DFT results

r2SCAN+rVV10 run on ZnGa₂O₄(100) grown on ZnSnP₂(100) finished: shortest distance across = 1.89 Å
r2SCAN run on Ca4In2Sn5 (space group P2/m) finished: states at the Fermi level = 0.39 per eV per atom
r2SCAN+U run on Ca2Fe3O8 (space group P-1) finished: elastic constant (C44) = 30.7 GPa, elastic constant (C55) = 52.8 GPa, elastic constant (C66) = 62.5 GPa, elastic constant (C14) = 14.2 GPa, elastic constant (C15) = -5.9 GPa, elastic constant (C16) = 22.3 GPa
r2SCAN run on Na₂SeO₄ (space group Cmcm), under uniaxial strain of +1.5% in the [010] direction finished: hole mass (harmonic mean over directions) = 3.236 m_e, energy relative to the unstrained cell = 0.868 meV/atom, uniaxial stress, positive in tension = 1.028 GPa
vdW-DF-cx run on ZrIrCuZn (space group I-4m2) finished: volume = 15.0 Å³ per atom
r2SCAN+rVV10 run on (001)-oriented In₄GeSb₂Te surface (space group I4̄2m), top layer half a layer of Sb, then 2 In, from the bulk band edges finished: surface ionization energy = 4.83 eV
r2SCAN+U run on Fe2Sc2O7 (space group Fd-3m) finished: mean Bader charge (Fe) = 2.00 e, mean Bader charge (Sc) = 2.15 e, mean Bader charge (O) = -1.19 e
r2SCAN run on CuInO(PO₄) (space group Pnma) finished: mean field temperature = 36 K, Curie Weiss temperature = -37 K, magnon bandwidth = 20 meV, fastest magnon speed = 9.3 km/s
HSE06 run on barium bismuth oxide Ba₂Bi₂O₇ (space group Imma) finished: calculated band gap = 1.43 eV
HSE06 run on Mg-Mn-Zn compound MgMnZn₆ (space group Amm2), (010) surface plane, slab thickness = 12.4 Å finished: calculated band gap = 0.00 eV
r2SCAN+rVV10 run on Ti₂SbS₆ (space group C2/m) finished: bulk modulus = 38 GPa
r2SCAN+rVV10 run on Ba-Pt-Au-Bi compound Ba₂Pt₃AuBi₄ (space group P4̄m2) finished: states at the Fermi level per eV per atom of its element (Ba 5d) = 0.39, states at the Fermi level per eV per atom of its element (Pt 5d) = 0.35, states at the Fermi level per eV per atom of its element (Au 5d) = 0.11, states at the Fermi level per eV per atom of its element (Bi 6s) = 0.049, states at the Fermi level per eV per atom of its element (Bi 6p) = 0.50
r2SCAN run on magnesium manganese indium sulfide Mg₂MnIn₃S₈ (space group C2/m), at 600 kelvin finished: median free path (heat carriers) = 39 nm, median speed (heat carriers) = 2.9 km/s, median lifetime (heat carriers) = 11 ps
r2SCAN run on Dy₃CuGeS₇ (space group P6₃) finished: strongest Raman line = 370 cm-1, strongest Raman line percent of area = 47, strongest Raman line efficiency = 1900 ×10⁻⁹ per cm per sr, total Raman efficiency = 3900 ×10⁻⁹ per cm per sr, mean electronic permittivity = 7.13
r2SCAN run on (100)-oriented L12 MgAg₃ surface, top layer MgAg, then 2 Ag finished: work function = 3.82 eV
r2SCAN+rVV10 run on barium bismuth oxide Ba₃BiO (space group Pm3̄m) finished: permittivity at 633 nm (ε1) = 5.4, permittivity at 633 nm (ε2) = 1.2
r2SCAN run on Ba2PbSi2O6(SO4) (space group Pnma) finished: field gradient Vzz (Pb) = -11.2 ×10²¹ V/m², field gradient's asymmetry (Pb) = 0.04, field gradient Vzz (S) = -0.59 ×10²¹ V/m², field gradient's asymmetry (S) = 0.64, quadrupole coupling size (S) = 0.990 MHz, highest NQR line (S) = 0.527 MHz
r2SCAN+U run on cobalt manganese aluminum oxide CoMnAlO₄ (space group P4₁22) finished: largest spin moment within a sphere = 3.96 μB, best other order less best altermagnet = -11 meV per magnetic atom
r2SCAN run on yttrium manganese iron silicide Y₂Mn₃FeSi₄ (space group P4̄m2) finished: shear modulus = 67.7 GPa, Young's modulus = 165 GPa, Poisson ratio = 0.22, density = 5.19 g/cm³, hydrostatic bulk modulus = 96.4 GPa, universal anisotropy index = 0.27
HSE06 run on 2H-WSe₂ (space group P6₃/mmc), interstitial C (Cᵢ) finished: zero phonon line (hole capture at charge -1) = 0.87 eV, relaxation energy (hole capture at charge -1) = 0.58 eV, mean phonon energy (hole capture at charge -1) = 18 meV, lower bound on the Huang Rhys factor (hole capture at charge -1) = 32.1, classical barrier to nonradiative capture (hole capture at charge -1) = 0.04 eV
r2SCAN+rVV10 run on barium titanium oxide Ba₂TiO₄ (space group P2₁/c), (011) surface plane finished: surface energy = 0.85 J/m²
r2SCAN run on La2PdSi (space group Amm2) finished: electrons per atom (filled shells, La 5d) = 2.0, band centre from the Fermi level (filled shells, La 5d) = -1.99 eV, electrons per atom (filled shells, La 4f) = 0.2, band centre from the Fermi level (filled shells, La 4f) = -1.57 eV, electrons per atom (filled shells, Pd 4d) = 9.2, band centre from the Fermi level (filled shells, Pd 4d) = -3.43 eV
r2SCAN run on scandium magnesium hafnium nitride Sc₂MgHfN (space group P4/mmm) finished: calculated band gap = 0.00 eV
r2SCAN run on tantalum tungsten germanide Ta₂WGe₆ (space group C222) finished: bulk modulus = 171 GPa
r2SCAN + SOC run on orthorhombic inverse perovskite Ca₃SiO (space group Pnma) (remark: The undoped crystal's own electrons and holes change the coefficient by 10 μV/K or more up to 10¹⁸ per cm³ at 600 K and up to 10¹⁹ at 900 K, and the second set's often at heavier doping and lower temperature too. Those values hang on the gap, and on giving electrons and holes the same relaxation time. r2SCAN usually makes a gap too narrow. HSE06 gives these bands a gap of 0.62 eV) finished: undoped conductivity over relaxation time (a, 300 K) = 0.0029 ×10¹⁸ per Ω m s, undoped conductivity over relaxation time (a, 600 K) = 0.21 ×10¹⁸ per Ω m s, undoped conductivity over relaxation time (a, 900 K) = 1.1 ×10¹⁸ per Ω m s
r2SCAN+rVV10 run on Ba₃SiO₅(112) grown on ferroelectric orthorhombic ZrO₂(110), fit 2 finished: work of separation = 1.32 J/m², shortest distance across = 2.02 Å, interface dipole = -2.14 eV
r2SCAN+rVV10 run on glassy Si₅₈H₄₂ (ρ = 1.839 g/cm³) (remark: a learned potential made the glass) finished: pressure = 1.9 GPa
r2SCAN+rVV10 run on Ni₃Ge(110) grown on PbTe(100) finished: shortest distance across = 2.45 Å
HSE06 + SOC run on PbC₁₀N₂H₈Br₂ (space group C2/m), CB electrons finished: Seebeck coefficient at 900 K (doping 1e+18 per cm³) = -709 μV/K, Seebeck coefficient at 900 K (doping 1e+19 per cm³) = -511 μV/K, Seebeck coefficient at 900 K (doping 1e+20 per cm³) = -312 μV/K, Seebeck coefficient at 900 K (doping 1e+21 per cm³) = -108 μV/K
r2SCAN+rVV10 with HSE06 band edges run on BaMg₂As₂(0001)/Sc₂Se₃(001) interface finished: valence offset (film less substrate) = 0.32 eV, conduction offset (film less substrate) = 0.65 eV
r2SCAN run on ytterbium nickel carbide Yb₄Ni₂C₅ (space group Pmm2) finished: mean Bader charge (Yb) = 1.60 e, mean Bader charge (Ni) = -0.19 e, mean Bader charge (C) = -1.20 e
MACE-MPA-0 (machine-learned potential) run on Li₂CsAsI₆ (space group R3̄) finished: elastic constant C44 = 1.87 GPa, Poisson's ratio (Hill average) = 0.295, longitudinal speed of sound in a polycrystal = 1.882 km/s, transverse speed of sound in a polycrystal = 1.015 km/s, elastic Debye temperature = 95.34 K